Fe₃Au₂ [#123] by MACE-MPA-0 (machine-learned potential) -> B_0 145 GPa
Sr₃LaCu₄O₈ [#26] by DFT-r2SCAN -> distance to the convex hull 18 meV/atom, cohesive energy per atom 5.04 eV per atom, crystallographic density D_x 5.88 g/cc